First-principles data

| compound | symmetry | case | method | surface ionization energy [eV] |
|---|---|---|---|---|
| sodium gallium sulfide (Na3GaS3) | P2_1/c | (10-2) surface, terminated by Na over Na, from the bulk band edges | DFT-HSE06 | 5.22 |